tetragonal ZrMnAl5 (P4/mmm) | r2SCAN | magnitude of e²qQ/h at the Mn site: 16.7 MHz | highest-frequency Mn NQR line: 5.01 MHz
antiperovskite Sr3GeO (Pnma), substitutional Li on the Sr site (LiSr), 8d: 0.22, 0.03, 0.72 | r2SCAN+rVV10 with HSE06 band edges | (0/−) acceptor level above the valence band: 0.01 eV | (0/−) acceptor level below the conduction band: 0.73 eV
Sb2TeSe2(0001) (R3m) with a KLaO2(0001) (R-3m) overlayer | r2SCAN+rVV10 with HSE06 band edges | conduction-band edge of the film above that of the substrate: 4.93 eV
rhombohedral Sr2PdZnAl6 (R-3) | r2SCAN | atomic volume: 21.9 Å³/atom
Sr3Au3Ge2 (Cmcm) | r2SCAN | Drude plasma frequency: 2.23 eV | Fermi-surface rms average of v_F: 4.38 ×10⁵ m/s | λ × ρ_0: 47.2 ×10⁻¹⁶ Ω m² | minimum plasma energy ħω_p: 0.74 eV | maximum plasma frequency: 2.86 eV | product of resistivity and electron mean free path along the most favourable axis: 30.2 ×10⁻¹⁶ Ω m²
trigonal Ba3Pt2Zn2As4 (P-3m1) | r2SCAN+rVV10 | electronic density of states at the Fermi level N(E_F): 0.46 per eV per atom
tetragonal BiScTaO6 (P42nm) | r2SCAN | Drude plasma frequency: 2.04 eV | Fermi-surface rms average of v_F: 3.30 ×10⁵ m/s | λ × ρ_0: 39.2 ×10⁻¹⁶ Ω m² | minimum plasma energy ħω_p: 1.11 eV | maximum plasma frequency: 2.37 eV | product of resistivity and electron mean free path along the most favourable axis: 28.9 ×10⁻¹⁶ Ω m²
rhombohedral MgHfN2 (R-3m) | HSE03 | theoretical energy gap: 2.00 eV
monoclinic Hf2Ti3C4 (C2/m) | r2SCAN | atomic volume: 12.3 Å³/atom
tetragonal Ag2AlBO4 (I-4) | r2SCAN | DOS effective mass m_d* of the conduction band: 0.40 m_0 | N_c at 300 K: 6.4e+18 per cm³ | energy offset of the second conduction band from the first: 4.89 eV | m_h: 5.6 m_0 | hole DOS effective mass: 20 m_0 | effective density of states in the valence band at 300 K: 2.3e+21 per cm³
tetragonal Ca2La4Sn2ON (I4/mmm) | LDA | theoretical energy gap: 0.00 eV
rhombohedral Sr2Pt3Sn (R-3m) | PBEsol | formation energy from the elements: -0.82 eV atom⁻¹